Computed values

* LiPa3O8 (space group Pm-3m): HSE06 clamped-ion dielectric permittivity ε(∞) 4.85, lowest zone-centre optical mode frequency 87 cm^-1, highest Γ-point phonon frequency including LO–TO splitting 698 cm^-1